DFT results

compound & space group & method & remark & net magnetic moment [μB per atom] \\
\hline
Cs2WO4 & Pnma & r2SCAN+rVV10 & - & 0.0 \\
Ti3Ni & Pm-3n & r2SCAN & - & 0.0 \\
BeCO3 & No. 161 & r2SCAN+rVV10 & - & 0.0 \\
LiSi6S & No. 12 & r2SCAN+rVV10 & - & 0.0 \\
IrGdSi3 & No. 107 & r2SCAN & - & 0.0 \\
RbSbSe2 & No. 2 & r2SCAN+rVV10 & - & 0.0 \\
Ni5Ba2Ge4 & No. 12 & r2SCAN & - & 0.0 \\
KNaOs2O6 & Imma & r2SCAN & - & 0.0 \\
Mn3Rb4Cl4F8 & No. 139 & r2SCAN+rVV10 & the magnetic order is undecided & 0.2 \\
Cs8Co2S5Cl3 & Cm & r2SCAN+rVV10 & the magnetic order is undecided & 0.0 \\
alpha-AlLiO2 & No. 166 & r2SCAN & - & 0.0 \\
Rh2CdS4 & No. 227 & r2SCAN+rVV10 & - & 0.0 \\
Rb3Cu4Se8 & P4/m & r2SCAN & - & 0.0 \\
Cr2Ba3O8 & No. 5 & r2SCAN & - & 0.2 \\
GaSrN & No. 129 & rev-vdW-DF2 & - & 0.0 \\
CuMg2CaLi6 & No. 166 & r2SCAN & - & 0.0 \\
Ni5SiO8 & No. 162 & r2SCAN+U & the magnetic order is undecided & 0.6 \\
CaFe2B6 & Immm & r2SCAN & - & 0.0 \\
H5BNCl & No. 36 & r2SCAN+rVV10 & - & 0.0 \\
ordered Au3I0.5Br1.5 & No. 63 & r2SCAN+D4 & - & 0.0 \\
Zn2PdMg2Pr & No. 38 & r2SCAN & 4f moments left out & 0.0 \\
ThGeH & No. 63 & r2SCAN & - & 0.0 \\
RuNiKO4 & No. 11 & r2SCAN+U & the magnetic order is undecided & 0.1 \\
LaTlP2Se6 & No. 4 & r2SCAN+rVV10 & - & 0.0 \\